Calculated properties

formula & space group & functional & result \\
\hline
CdCr2Se4 spinel & - & SevenNet-l3i5 (machine-learned potential) & unit cell volume (56 atoms) 1289 Å³ \\
As3CrCs3Mn2 & Cmme & r2SCAN meta-GGA & unit cell volume 1064 Å³; number of atoms in the cell 36 \\
Cs2I6Te & Fm-3m & GGA-PBEsol & unit cell volume (36 atoms) 1564 Å³; volume per atom 43.44 Å³ \\
CuInY & C2/m & MACE-MPA-0 (machine-learned potential) & unit cell volume (Z = 4) 261.5 Å³; volume per atom 21.79 Å³ \\
ErRbS2 & R-3m & r2SCAN meta-GGA & unit cell volume (hexagonal axes) 322.9 Å³; number of atoms in the cell 12 \\
CNTi2 & R-3m & PET-OMat-S (machine-learned potential) & unit cell volume (hexagonal axes, 12 atoms) 118.9 Å³; volume per atom 9.904 Å³ \\
HfNi3 & Pm-3m & HISS & unit cell volume (Z = 1) 49.89 Å³ \\
FeB-type NiY & Pnma & SevenNet-0 (machine-learned potential) & unit cell volume 161.9 Å³; number of formula units Z 4 \\
Rh4Al3Sn2 & I4/mmm & r2SCAN meta-GGA & unit cell volume (18 atoms) 279.5 Å³ \\
CrFe5O24P6 & R3 & r²SCAN+U & unit cell volume (hexagonal axes, 108 atoms) 1275 Å³ \\
Mo3PtSe4Te4 & R3m & PET-MAD-S 1.6 (machine-learned potential) & unit cell volume (hexagonal axes, 36 atoms) 842.5 Å³ \\
LiSnY & P63mc & HSE06 hybrid DFT & unit cell volume 138.7 Å³; number of atoms in the cell 6 \\